compound & symmetry & system & functional & remark & result \\
\hline
Rb$_{3}$Y$_{3}$HfSe$_{8}$ (rubidium yttrium hafnium selenide) & No. 166 & - & r²SCAN+rVV10 & - & average Bader volume of Rb 28.4 Å³; average Bader volume of Y 15.2 Å³; average Bader volume of Hf 13.6 Å³; average Bader volume of Se 38.0 Å³ \\
Ca$_{2}$MnO$_{3}$ (calcium manganese oxide) & No. 139 & - & r²SCAN+U & - & critical temperature for antiferromagnetic order 31 K; T$_{MFA}$ 74 K; Θ$_{CW}$ -114 K; bandwidth of spin-wave excitations 9.3 meV; maximum magnon velocity 4.7 km s⁻¹ \\
C$_{2}$H$_{7}$ClN$_{4}$O$_{4}$S & No. 2 & - & HSE06+D3 & - & theoretical electronic band gap 4.6 eV \\
Nb$_{2}$Zn$_{3}$Ga$_{3}$ intermetallic & No. 47 & - & r²SCAN & - & NN Zn–Ga separation 2.72 angstrom; NN Nb–Ga separation 2.75 angstrom \\
La$_{2}$YTe$_{4}$ (lanthanum yttrium telluride) & No. 74 & - & r²SCAN+rVV10 & - & interband ε$_{2}$ at 0.5 eV 0.72; interband ε$_{2}$ at 0.75 eV 0.33; interband ε$_{2}$ at 1 eV 0.37; interband ε$_{2}$ at 1.25 eV 0.81; interband ε$_{2}$ at 1.5 eV 1.1; interband ε$_{2}$ at 2 eV 2.5 \\
Ca$_{2}$AgMnCl$_{8}$ (calcium silver manganese chloride) & No. 10 & - & HSE & - & theoretical energy gap for one spin direction 5.47 eV \\
Chevrel-phase NdMo$_{6}$S$_{8}$ & - & - & r²SCAN & - & electric field gradient (EFG) V$_{zz}$ at molybdenum nuclei -3.38 ×10²¹ V/m²; quadrupole asymmetry parameter for molybdenum 0.87; size of the Mo NMR quadrupolar coupling C$_{Q}$ 1.80 MHz; highest NQR transition frequency for Mo 0.485 MHz \\
SrSbO$_{2}$F & No. 11 & - & r²SCAN & - & c$_{V}$(298 K) 0.405 J/g·K \\
BaMgAg intermetallic & No. 139 & (100) surface plane, 4.7 Å thick film & r²SCAN & - & surface formation energy 0.5 J/m² \\
BaCr2O7 & C2/c & - & HSE & - & theoretical minimum direct band gap 4.08 eV; theoretical SOC-corrected band gap 4.07 eV \\
MgCd$_{2}$S$_{3}$ (magnesium cadmium sulfide) & No. 36 & electrons as charge carriers & r²SCAN+SOC & - & thermopower at 900 K for a doping level of 1e+18 cm⁻³ -448 μV/K; thermopower at 900 K for a doping level of 1e+19 cm⁻³ -255 μV/K; thermopower at 900 K for a doping level of 1e+20 cm⁻³ -97 μV/K \\
IrAl2 & P-62m & - & GGA-PBEsol & without LO-TO splitting & maximum zone-center phonon frequency (no LO-TO splitting) 436 1/cm \\
Mg$_{2}$Ag$_{5}$Cu intermetallic & No. 55 & Au substituting for Mg, on 1 of 8 sublattice sites & GGA-PBEsol & - & DOS within ~0.4 eV of E$_{F}$ 0.280 states/eV per atom \\
TlGeICl$_{2}$ & No. 8 & - & r²SCAN+rVV10 & - & electric field gradient (EFG) V$_{zz}$ at iodine nuclei 37.0 ×10²¹ V/m²; quadrupole asymmetry parameter for iodine 0.02; size of the I NMR quadrupolar coupling C$_{Q}$ 616 MHz; highest NQR transition frequency for I 185 MHz; electric field gradient (EFG) V$_{zz}$ at chlorine nuclei 12.7 ×10²¹ V/m²; quadrupole asymmetry parameter for chlorine 0.14 \\
Ca$_{2}$Au$_{5}$Ga$_{3}$ intermetallic & No. 115 & - & r²SCAN & - & average Bader volume of Ca 14.3 Å³; average Bader volume of Au 24.4 Å³; average Bader volume of Ga 18.1 Å³ \\
Na$_{4}$ScAs (sodium scandium arsenide) & No. 139 & (114) surface plane & r²SCAN & - & surface formation energy 0.3 J/m² \\
FrNaCdSe2 & I-4m2 & - & r²SCAN+rVV10 shifted to the HSE06 gap & - & long-wavelength refractive index 2.24; high-frequency dielectric constant 5.01; index of refraction at 589 nm 2.48; Δn(λ → ∞) 0.029; optical birefringence at 589 nm 0.060; absorption threshold for vertical transitions at α = 1 μm⁻¹ 2.20 eV \\
Rb2InLaS4 & P2/m & - & GGA-PBEsol & doubtful & static relative permittivity 16 \\
Mg$_{2}$TaIr$_{3}$ intermetallic & No. 65 & - & r²SCAN & - & average interband dielectric loss factor ε″ over the 800–2500 nm band 36 \\
MnW$_{2}$Cl$_{10}$ (manganese tungsten chloride) & No. 15 & - & r²SCAN+U+rVV10 & - & ionization potential (IP) of the isolated layer 6.81 eV; electron affinity of an isolated layer 5.96 eV; vertical distance between the top and bottom atoms of a layer 2.98 angstrom; layer strain upon isolation from the bulk 0.2 %; bulk interlayer spacing 5.79 angstrom; shortest interlayer contact distance d$_{min}$ 3.57 angstrom \\
C14H24Cu2O22 & P-1 & - & r²SCAN+rVV10 & - & electron m* at 7° relative to the c axis 33 mₑ \\
TiVCAs & No. 164 & - & r²SCAN & - & Ti 3d PDOS at E$_{F}$ (states/eV/Ti atom) 0.44; V 3d PDOS at E$_{F}$ (states/eV/V atom) 0.43; C 2p PDOS at E$_{F}$ (states/eV/C atom) 0.036; As 4s PDOS at E$_{F}$ (states/eV/As atom) 0.010; As 4p PDOS at E$_{F}$ (states/eV/As atom) 0.065 \\
Zr$_{5}$Pb$_{3}$Ge (zirconium lead germanide) & No. 193 & - & r²SCAN & - & L* value 75; a* (CIELAB colour) 2; b* (CIELAB color) 3; C* 4 \\
Ca$_{2}$Al$_{3}$Si$_{4}$ (calcium aluminum silicide) & No. 36 & (101) surface plane, terminated by half a plane of Ca, with Si beneath and, on the other side, terminated by half a plane of Ca, with Ca and Al$_{2}$Si$_{2}$ beneath & r²SCAN & - & mean specific surface energy 0.74 J/m²; average of the principal surface stresses (mean of both faces, tension positive) 1.3 N/m \\